- ZrHf₃N₃ (11-20) in R3m, 4.8 Å film: HSE06 hybrid DFT (remark: doubtful: the average over energy may be far from the value at the Fermi level itself, and can even change the other way) DOS near EF (about ±0.2 eV) 0.416 states/eV per atom
- Sc8RhAu2 in C2/m: r2SCAN meta-GGA mean atoms-in-molecules (AIM) charge on Sc 1.31 e, mean atoms-in-molecules (AIM) charge on Rh -3.83 e, mean atoms-in-molecules (AIM) charge on Au -3.32 e
- GaNi₂Y₆ in Immm: r2SCAN meta-GGA CIE L* 78, colour parameter a* 2, b* 4, C* (CIELAB color) 4
- UCs₅Se₅ in C2/m: r2SCAN+rVV10 volume 39 A^3/atom
- CuScSi in P-62m, mobile electrons: r2SCAN with spin–orbit coupling (remark: The undoped crystal's own electrons and holes change the coefficient by 10 μV/K or more up to 10²¹ per cm³ at 300 K, up to 10²¹ at 600 K and up to 10²¹ at 900 K, and the second set's often at heavier doping and lower temperature too. Those values hang on the overlap, and on giving electrons and holes the same relaxation time. r2SCAN can close a real gap. HSE06 gives these bands no gap) S (600 K, doping 1e+18 cm⁻³) -10 μV/K, S (600 K, doping 1e+19 cm⁻³) -10 μV/K, S (600 K, doping 1e+20 cm⁻³) -10 μV/K, S (600 K, doping 1e+21 cm⁻³) -8 μV/K
- TiMgLa₂O₆ in P2₁/c, Zr(La) defect: r2SCAN with HSE06 band edges (remark: further charges may be stable) number of unpaired electrons per defect of charge +1 0.00, number of unpaired electrons per defect of charge 0 1
- GaNi₆Co in P4/mmm: r2SCAN meta-GGA Co atomic magnetic moment μ(Co) 2.09 μ_B, Ga atomic magnetic moment μ(Ga) -0.03 μ_B
- CsLaCdTe3 in Cmcm, at 300 K: r2SCAN+rVV10 lattice thermal conductivity along the a axis 1.3 W m-1 K-1, lattice thermal conductivity along [010] 0.38 W m-1 K-1, κ_lat (c axis) 0.84 W m-1 K-1
- ZnCu₃Pd₁₂ in P4/mmm: r2SCAN meta-GGA shortest Pd–Cu distance 2.71 Å, shortest Pd–Pd distance 2.71 Å, shortest Pd–Zn distance 2.72 Å
- In₂ScSbTe₆ in Pm: r2SCAN+rVV10 heat of formation -0.6 eV/atom
- film of Zn₂V₂O₇(021) on Si₃Ge(112) [diamond structure (110)]: r2SCAN+rVV10 separation work 1.74 J m-2, shortest interatomic distance across the interface 1.69 Å, interface dipole 0.38 eV
- T′-phase CuNd₂O₄: DFT-LDA (remark: the same as without the splitting, since it is a metal in LDA) highest Γ-point phonon frequency including LO-TO splitting 530 cm-1